Simulation summary

B4 MgSe, at a pressure of 1.5 GPa by DFT-PBEsol => V/N 25.4 Å³/atom
cubic CsSn6 (space group Fm-3) by DFT-r2SCAN => magnetic moment per atom 0.00 μB per atom
LiVH2 (space group C2/m) by DFT-r2SCAN => formation enthalpy -0.27 eV per atom
LiZn4P3 (space group R-3m) by r2SCAN, of the electrons alone, at long wavelengths => index of refraction 3.301, birefringence Δn 0.174